First-principles data

At the r2SCAN level, PbMnO3 (P63mc) shows a unit cell volume (10 atoms) of 136.5 Å³.